Simulation summary

When δ′-NbN (space group P63/mmc) is calculated with HISS, the volume of the unit cell is 41.48 Å³ and the number of atoms in the cell is 4. We ran r²SCAN on tetragonal intermetallic Sc5AuZn4 (space group P4/mmm) and found that its cell volume (10 atoms) is 186.4 Å³. We ran r²SCAN on hexagonal intermetallic MoCu3 (space group P-6m2) and found that its unit-cell volume is 51.29 Å³ and its number of formula units Z is 1. When C6H2B2Cl2O4 (space group P-1) is calculated with vdW-DF2, the volume of the conventional unit cell is 213.1 Å³ and the number of formula units Z is 1.